Compound	Symmetry	Theory	Result
Fe2Rh6Pt	C2/m	r2SCAN meta-GGA	field gradient Vzz (Fe) -1.11 ×10²¹ V/m²; field gradient's asymmetry (Fe) 0.24
SrPdAu4	F-43m	r2SCAN meta-GGA	field gradient Vzz (Sr) 0.00 ×10²¹ V/m²; field gradient Vzz (Pd) 0.00 ×10²¹ V/m²
Co2GeTa4Se12	C2/m	r2SCAN+rVV10	field gradient Vzz (Co) -4.69 ×10²¹ V/m²; field gradient's asymmetry (Co) 0.59; quadrupole coupling size (Co) 47.6 MHz; highest NQR line (Co) 9.82 MHz; field gradient Vzz (Ge) -2.60 ×10²¹ V/m²; field gradient's asymmetry (Ge) 0.65
CsNaTiSe3	Cmcm	r2SCAN+rVV10	field gradient Vzz (Cs) 7.31 ×10²¹ V/m²; field gradient's asymmetry (Cs) 0.48; quadrupole coupling size (Cs) 0.607 MHz; highest NQR line (Cs) 0.127 MHz; field gradient Vzz (Na) 0.36 ×10²¹ V/m²; field gradient's asymmetry (Na) 0.69